Computed values

Ga2In2Ag3 [C2/m] / r²SCAN / DOS at the Fermi level: 0.30 per eV per atom
NiScB2 [Pnma] / r²SCAN / PDOS(EF) of scandium 3d orbitals per eV per atom of Sc: 0.56 / PDOS(EF) of nickel 3d orbitals per eV per atom of Ni: 0.40 / PDOS(EF) of boron 2p orbitals per eV per atom of B: 0.17